Calculated properties

Crystal, Space group, Theory, Enthalpy of formation [eV atom⁻¹]
CaZn₂Ge₂, "I4/mmm, #139", r2SCAN, -0.37